{"formula": "pseudowollastonite-type BaGeO3", "sg": "C2/c", "xc": "r2SCAN", "Bader partial charge averaged over Ba sites [e]": 1.65, "Bader partial charge averaged over Ge sites [e]": 2.41, "Bader partial charge averaged over O sites [e]": -1.36}
{"formula": "AlN", "case": "substitutional Au impurity at the Al site", "xc": "r2SCAN with HSE06 band edges", "number of unpaired spins in charge state +2": 2, "number of unpaired spins in charge state +1": 3, "number of unpaired spins in charge state 0": 2, "number of unpaired spins in charge state -1": 1, "number of unpaired spins in charge state -2": 0.00}
{"formula": "Al₂Ga₈NiLa₃", "sg": "Pmmm, No. 47", "xc": "r2SCAN", "formation energy per atom [eV per atom]": -0.68}
{"formula": "CoFeTaSc", "sg": "F-43m, No. 216", "xc": "r2SCAN", "formation energy per atom [eV per atom]": -0.11}
{"formula": "Ta₃B₂", "sg": "P4/mbm, No. 127", "xc": "PET-OMat-S (machine-learned potential)", "volume per atom [Å3/atom]": 12.7}
{"formula": "NZP-type BaTi₄P₆O₂₄", "xc": "r2SCAN", "splitting of the top two valence bands [eV]": 0.00}
{"formula": "C4H12Cl4S2Sn", "sg": "P21/c", "xc": "r2SCAN+rVV10", "energy above hull (E_hull) [meV per atom]": 0.0, "cohesive energy Ec [eV per atom]": 3.65, "volumetric mass density [g/cm³]": 2.11, "energy of formation including the spin-orbit interaction [eV per atom]": -0.439}
{"formula": "ReCs₃O₄", "sg": "I-42m, No. 121", "xc": "rSCAN", "directionally averaged hole effective mass (harmonic mean) [m_0]": 3.698}
{"formula": "PdNi₂Ge₂", "sg": "I4/mmm, No. 139", "xc": "r2SCAN", "formation energy per atom [eV per atom]": -0.25}
{"formula": "NpIn₂HgCl₆", "sg": "R3, No. 146", "xc": "r2SCAN+rVV10", "neptunium site moment [μ_B]": 2.88}
{"formula": "La₆SiP₂Se₃", "sg": "C2/m, No. 12", "xc": "r2SCAN+rVV10", "real part of the dielectric constant at a wavelength of 633 nm": 4.7, "imaginary part of the dielectric constant at a wavelength of 633 nm": 4.0}
{"formula": "WO₃", "sg": "Pnma, No. 62", "xc": "r2SCAN+SOC", "remark": "The undoped crystal's own electrons and holes change the coefficient by 10 μV/K or more up to 10¹⁹ per cm³ at 900 K, and the second set's often at heavier doping and lower temperature too. Those values hang on the gap, and on giving electrons and holes the same relaxation time. r2SCAN usually makes a gap too narrow. HSE06 gives these bands a gap of 1.95 eV", "electrical conductivity per relaxation time σ/τ of the undoped material at 900 K [×10¹⁸ per Ω m s]": 0.025}
{"formula": "Ag₅B₂F₁₂", "sg": "P-1, No. 2", "xc": "r2SCAN", "average Bader volume of Ag [Å³]": 18.1, "average Bader volume of B [Å³]": 1.0, "average Bader volume of F [Å³]": 13.0}
{"formula": "TbPdIn", "sg": "P-62m", "xc": "r2SCAN", "formation energy per atom [eV per atom]": -0.92}
{"formula": "Ru₅Sc₂GeB₂", "sg": "P4/mbm, No. 127", "xc": "r2SCAN", "real part of the dielectric constant at a wavelength of 633 nm": 3.4, "imaginary part of the dielectric constant at a wavelength of 633 nm": 14}
{"formula": "U₂Cs₂O₇", "sg": "C2/m, No. 12", "xc": "r2SCAN+SOC", "remark": "The undoped crystal's own electrons and holes change the coefficient by 10 μV/K or more up to 10¹⁸ per cm³ at 900 K, and the second set's often at heavier doping and lower temperature too. Those values hang on the gap, and on giving electrons and holes the same relaxation time. r2SCAN usually makes a gap too narrow. HSE06 gives these bands a gap of 2.96 eV", "undoped thermopower S at 900 K with relaxation time inversely proportional to the DOS [uV/K]": 228}